Simulation summary

## hexagonal Mn3Ga
r2SCAN results
remark: metallic, and in good metals electrons carry most of the heat
B/G ratio: 1.39
longitudinal speed of sound: 5.00 km s⁻¹
shear sound velocity: 3.03 km s⁻¹
mean acoustic wave velocity: 3.35 km s⁻¹
Debye characteristic temperature: 409 K
minimum lattice thermal conductivity: 1.0 W/m·K

## Mo1 S1 Se1 [#187]
r2SCAN+rVV10 results
B/G ratio: 1.44
longitudinal speed of sound: 4.18 km s⁻¹
shear sound velocity: 2.51 km s⁻¹
mean acoustic wave velocity: 2.78 km s⁻¹
Debye characteristic temperature: 308 K
minimum lattice thermal conductivity: 0.71 W/m·K